* TaNi4 intermetallic [I4/m, #87]: r²SCAN net μ_spin (SOC) 0.00 μB per formula unit